r²SCAN with spin–orbit coupling predicts that conduction electrons in BaGa2H2 (P-3m1) (remark: The undoped crystal's own electrons and holes change the coefficient by 10 μV/K or more up to 10²⁰ per cm³ at 300 K, up to 10²⁰ at 600 K and up to 10²⁰ at 900 K, and the second set's often at heavier doping and lower temperature too. Those values hang on the overlap, and on giving electrons and holes the same relaxation time. r2SCAN can close a real gap. HSE06 gives these bands no gap) has a S at carrier concentration 1e+18 cm⁻³ and T = 600 K of -25 μV/K, a S at carrier concentration 1e+19 cm⁻³ and T = 600 K of -26 μV/K, a S at carrier concentration 1e+20 cm⁻³ and T = 600 K of -37 μV/K and a S at carrier concentration 1e+21 cm⁻³ and T = 600 K of -47 μV/K.
r²SCAN+rVV10 with HSE06 band edges gives the tetragonal BaO2 (001)/anosovite-type Ta3N5 (110) heterojunction a valence-band edge of BaO2 above that of Ta3N5 of -0.61 eV and a conduction-band edge of BaO2 above that of Ta3N5 of 1.01 eV.
r²SCAN+rVV10 gives Sr4SeS3 (Pm-3m) an energy separation between the two highest valence bands of 0.00 eV.
r²SCAN+rVV10 gives a cubic GaP (110)/cubic BaZrO3 (100) stack a work of separation of 0.669 J m⁻², a smallest cross-interface atomic separation of 1.90 Å and an interface dipole potential of 1.37 eV.